- NiPtAs4 [P21/c]: r2SCAN (remark: metallic, and in good metals electrons carry most of the heat) bulk-to-shear modulus ratio 1.56, longitudinal speed of sound 5.30 km s⁻¹, shear-wave speed c_s 3.12 km s⁻¹, mean sound speed 3.45 km s⁻¹, characteristic Debye temperature Θ 400 K, κ_min 0.97 W m-1 K-1
- La3PO3 [C2/m]: r2SCAN 44 component of the elastic stiffness tensor in Voigt notation 31.3 GPa, 55 component of the elastic stiffness tensor in Voigt notation 37.0 GPa, 66 component of the elastic stiffness tensor in Voigt notation 13.5 GPa, 15 component of the elastic stiffness tensor in Voigt notation -14.3 GPa, 25 component of the elastic stiffness tensor in Voigt notation -6.0 GPa, 35 component of the elastic stiffness tensor in Voigt notation 3.3 GPa
- V4Mn3Co [Pmmm]: r2SCAN minimum vanadium–cobalt bond distance d_min 2.51 Å, minimum vanadium–manganese bond distance d_min 2.52 Å
- Ti3CuAl3Ge2 [P-62m]: r2SCAN free-carrier plasma frequency 1.11 eV, r.m.s. Fermi speed 1.51 ×10⁵ m/s, bulk resistivity × electron mean free path 70.1 ×10⁻¹⁶ Ω m², lowest Drude plasma frequency 1.08 eV, maximum plasma energy ħω_p 1.12 eV, electrical resistivity times electron mean free path (ρ·λ) for transport along the best axis 69.1 ×10⁻¹⁶ Ω m²
- MgTaN2 [I4_1/amd]: r2SCAN rms vibrational amplitude of magnesium along a single axis at T = 298 K 0.062 Å, rms vibrational amplitude of tantalum along a single axis at T = 298 K 0.055 Å, rms vibrational amplitude of nitrogen along a single axis at T = 298 K 0.059 Å
- Zr2RuPtSb2 [I-42d]: r2SCAN V_zz at the Zr nucleus 1.36 ×10²¹ V/m², zirconium electric field gradient (EFG) asymmetry parameter 0.99, magnitude of C_Q(Zr) 5.80 MHz, highest NQR transition frequency for Zr 1.54 MHz, V_zz at the Ru nucleus 0.55 ×10²¹ V/m², ruthenium electric field gradient (EFG) asymmetry parameter 0.00
- AgScF5 [Immm]: HSE06 calculated smallest valence-to-conduction band separation at the same k-point 2.93 eV
- GeSbSe glass (atomic ratio Ge:Sb:Se = 10:29:61): r2SCAN with HSE06's shift (remark: a learned potential made the glass) refractive index at 1550 nm 3.021
- monoclinic HfO2 [P21/c], N on O's site next to a vacancy of O: r2SCAN (remark: the host may rearrange around N_O–v_O(+7); N_O–v_O(+7) may not be converged; N_O–v_O(+6) may not be converged) (+7/+6) charge transition level above the VBM -0.49 eV
- Na2PdO3 [C2/m], at 600 K: r2SCAN lattice thermal conductivity κ_L in the a direction 6.7 W m-1 K-1, lattice thermal conductivity along the b axis 5.7 W m-1 K-1, κ_lat (c axis) 3.5 W m-1 K-1
- Ba3Al2 [Cmmm]: r2SCAN (remark: metallic, and in good metals electrons carry most of the heat) bulk-to-shear modulus ratio 1.74, longitudinal speed of sound 3.00 km s⁻¹, shear-wave speed c_s 1.71 km s⁻¹, mean sound speed 1.90 km s⁻¹, characteristic Debye temperature Θ 161 K, κ_min 0.29 W m-1 K-1
- Ba4CuZn(110) slab [P4/mmm], 11.3 Å film: r2SCAN+rVV10+SOC calculated band gap 0.0 eV
- Hf2(CN2)F6 [I222]: r2SCANh static relative permittivity 12
- Li2BaAl2Ge2 [R-3m]: r2SCAN magnitude of C_Q(Ba) 12.3 MHz, highest NQR transition frequency for Ba 6.17 MHz, V_zz at the Al nucleus -0.34 ×10²¹ V/m², aluminum electric field gradient (EFG) asymmetry parameter 0.00, magnitude of C_Q(Al) 1.21 MHz, highest NQR transition frequency for Al 0.363 MHz
- Ba4GeO [C2/c]: r2SCAN ΔE_f -1.2 eV/atom
- Hf2MoAl3 [R-3m]: HSE06 calculated band gap 0.0 eV
- Sc2HfN2 [Immm]: AM05 density of electronic states g(E) within roughly 0.2 eV on either side of the Fermi level 0.497 states/eV per atom
- Cu6IrO8 [P-1]: r2SCAN total magnetic moment per atom 0.1 Bohr magnetons per atom
- CsKCd2Cl4Br2 [I4/mmm]: HSE06 volume per atom 31 A^3/atom
- AcScPuO6 [P-31c]: HSE06 calculated band gap 2.6 eV
- Cu2Sb3 [R-3c], (10-11) surface, 11.2 Å film: PBEsol density of electronic states g(E) within roughly 0.2 eV on either side of the Fermi level 0.418 states/eV per atom
- Pu3I3Cl5 [P-62m]: r2SCAN+U calculated electronic band gap E_g with SOC included 0.00 eV
- NiPtZn2 [Fm-3m]: r2SCAN total magnetic moment per atom 0.1 Bohr magnetons per atom
- NiPtF6 [R-3]: r2SCAN+U Curie temperature (Tc) 11 K, molecular-field ordering temperature 12 K, Curie-Weiss temperature θ_CW 12 K, magnon band width 5.2 meV, spin wave stiffness parameter D_sw 21 meV Å², A_ex 0.18 pJ/m [measured: Curie temperature 8 K, Curie-Weiss temperature 4 K (LiSbF6 type)]